crystal & symmetry & case & functional & remark & result \\
\hline
HfTiSSe$_{2}$Te & Pm, No. 6 & - & HSE06+D3(BJ) & doubtful: the cell's symmetry or starting geometry may have kept it from a lower structure & calculated band gap E$_{g}$ 0.0 eV \\
Co$_{4}$BP$_{3}$ & Pm, No. 6 & - & r2SCAN & - & Co–B nearest-neighbor distance 2.07 Å; Co–P nearest-neighbor distance 2.15 Å \\
CaV(BO$_{3}$)$_{2}$ & P-1, No. 2 & - & r²SCAN+U & - & hole effective mass at 10° from [111] 2.0 m0; hole effective mass at 9° from [11−1] 3.7 m0; hole effective mass at 20° from [1−1−1] 12 m0 \\
cubic Y2O3 & Ia-3 & B on O's site, in the growth that favours it most & r²SCAN with HSE06 band edges & further charges may be stable & formation energy at the VBM for charge state -3 18.80 eV \\